DFT results

At the DFT-LDA level, cubic RhPtGe (F-43m) shows a volume of the unit cell of 186.4 Å³ and a number of atoms in the cell of 12. At the DFT (r2SCAN) level, orthorhombic VPt5Ni6 (Immm) shows a cell volume V (Z = 2) of 304.9 Å³. At the hybrid DFT (HSE06) level, tetragonal CaPtPd2 (P4/mmm) shows a unit cell volume (Z = 1) of 68.43 Å³. According to DFT (r2SCAN), orthorhombic V5WAl2 (Pbam) has a unit cell volume (16 atoms) of 223.8 Å³. According to DFT (r2SCAN), V2PN (P63/mmc) has a volume of the conventional unit cell (Z = 2) of 88.16 Å³ and a volume per atom of 11.02 Å³. According to DFT (PBE), monoclinic La2NiZn3 (Cm) has a volume of the conventional unit cell (Z = 2) of 256.0 Å³. At the DFT (r2SCAN) level, trigonal ZrMoGaC (P3m1) shows a cell volume (16 atoms) of 238.0 Å³. At the r2SCAN+D3(BJ) level, monoclinic BiIn2LaTe6 (Cm) shows a unit cell volume of 697.1 Å³, a number of atoms in the cell of 20 and a volume per atom of 34.85 Å³. At the SevenNet-l3i5 (machine-learned potential) level, cubic NiPt (Pm-3m) shows a cell volume V (Z = 1) of 26.72 Å³. At the DFT (r2SCAN) level, tetragonal ZrS (zirconium monosulfide) (P4/nmm) shows a cell volume of 72.02 Å³ and a number of formula units Z of 2. At the DFT (r2SCAN) level, cubic Ba3WO6 (tribarium tungstate) (Fm-3m) shows a unit cell volume of 694.0 Å³ and a number of formula units Z of 4. According to DFT (PBE), orthorhombic Ti2GaAl (Pmmm) has a unit cell volume of 64.05 Å³, a number of formula units Z of 1 and a volume per atom of 16.01 Å³. At the DFT (r2SCAN) level, cubic YP (yttrium(III) phosphide) (Fm-3m) shows a cell volume V of 183.5 Å³ and a number of formula units Z of 4. According to DFT (r2SCAN), orthorhombic Zr2Sc4FeAs2 (Amm2) has a conventional cell volume (Z = 2) of 354.1 Å³ and a volume per atom of 19.67 Å³. According to MACE-MPA-0+D3(BJ) (machine-learned potential), tetragonal Cs4CrTe4 (I-42m) has a unit cell volume (18 atoms) of 854.6 Å³ and a volume per atom of 47.48 Å³. According to PET-MAD-S 1.6 (machine-learned potential), rutile tungsten(IV) oxide has a cell volume of 65.97 Å³ and a number of atoms in the cell of 6.